GGA-PBEsol gives monoclinic MgSnPAs (Cc, monoclinic) a unit cell volume of 418.3 Å³, a number of formula units Z of 4 and a volume per atom of 26.14 Å³.

HSE06 hybrid DFT predicts that monoclinic Pb$_{5}$SnSe$_{6}$ (C2/m, monoclinic) has a unit cell volume of 696.5 Å³ and a number of atoms in the cell of 24.

r2SCAN meta-GGA gives monoclinic LaTh$_{2}$PuS$_{4}$ (P2/m, monoclinic) a unit cell volume (8 atoms) of 189.6 Å³.

PET-OMAD-S (machine-learned potential) predicts that hexagonal LiPt$_{5}$ (P6/mmm, hexagonal) has a unit cell volume of 102.9 Å³ and a number of atoms in the cell of 6.

GGA-PBE gives hexagonal Nb$_{3}$Te$_{4}$ (P6$_{3}$/m, hexagonal) a conventional cell volume of 367.3 Å³, a number of atoms in the cell of 14 and a volume per atom of 26.24 Å³.

HSE06 hybrid DFT predicts that inverse spinel CoFe$_{2}$O$_{4}$ (Imma, orthorhombic) has a cell volume of 293.7 Å³, a number of formula units Z of 4 and a volume per atom of 10.49 Å³.

vdW-DF gives monoclinic BaPdO$_{3}$ (C2/m, monoclinic) a unit-cell volume of 317.6 Å³ and a number of atoms in the cell of 20.

GGA-PBEsol predicts that monoclinic CsLiMgO$_{2}$ (C2/m, monoclinic) has a volume of the conventional unit cell of 299.8 Å³ and a number of atoms in the cell of 20.

OFR2 predicts that cubic antiperovskite PdCu$_{3}$N has a unit cell volume of 56.35 Å³, a number of formula units Z of 1 and a volume per atom of 11.27 Å³.

r2SCAN meta-GGA gives tetragonal TaFeAl$_{2}$ (P4/nmm, tetragonal) a unit cell volume of 120.2 Å³ and a number of atoms in the cell of 8.

PET-OMAD-S (machine-learned potential) gives HfAuIn (F-43m) a unit cell volume (12 atoms) of 260.7 Å³.

vdW-DF2 predicts that tetragonal Li$_{3}$Hg$_{2}$In$_{3}$S$_{8}$ (P-4, tetragonal) has a volume of the unit cell of 407.4 Å³ and a number of formula units Z of 1.

SevenNet-0 (machine-learned potential) gives orthorhombic BeCu$_{2}$GeS$_{4}$ (Ama2, orthorhombic) a unit cell volume (32 atoms) of 565.8 Å³.

HSE06+D3 predicts that triclinic NaZrCl$_{4}$ (P-1, triclinic) has a volume of the unit cell (12 atoms) of 287.6 Å³.

r2SCAN meta-GGA predicts that hexagonal Zr$_{3}$PbC$_{2}$ (P6$_{3}$/mmc, hexagonal) has a unit-cell volume of 201.4 Å³ and a number of atoms in the cell of 12.

r2SCAN meta-GGA gives monoclinic Fe$_{5}$Ga (C2/m, monoclinic) a unit cell volume of 143.4 Å³ and a number of atoms in the cell of 12.

GGA-PBEsol predicts that orthorhombic HfTi$_{3}$O$_{8}$ (C222, orthorhombic) has a unit cell volume of 287.0 Å³ and a number of formula units Z of 2.

r2SCAN meta-GGA gives Fe3Br6Cl2 (P1) a unit cell volume of 311.6 Å³ and a number of atoms in the cell of 11.

MACE-MPA-0 (machine-learned potential) predicts that bcc Au has a unit cell volume (2 atoms) of 36.43 Å³ and a volume per atom of 18.21 Å³.

r2SCAN meta-GGA gives MgGeTeO6 (P-31c) a volume of the conventional unit cell (Z = 2) of 194.6 Å³ and a volume per atom of 10.81 Å³.

r2SCAN meta-GGA predicts that monoclinic Mg$_{2}$Pd$_{2}$Ga (C2/c, monoclinic) has a cell volume (Z = 4) of 343.6 Å³.

r2SCAN meta-GGA gives monoclinic Ca$_{2}$CuGe$_{2}$ (C2/m, monoclinic) a volume of the unit cell of 425.2 Å³ and a number of atoms in the cell of 20.

r2SCAN meta-GGA predicts that orthorhombic FePd$_{3}$ (Pmmn, orthorhombic) has a unit cell volume (Z = 2) of 115.0 Å³ and a volume per atom of 14.38 Å³.

r2SCAN meta-GGA gives monoclinic Mg$_{3}$Co$_{2}$O$_{6}$ (C2/m, monoclinic) a volume of the conventional unit cell (22 atoms) of 200.6 Å³ and a volume per atom of 9.120 Å³.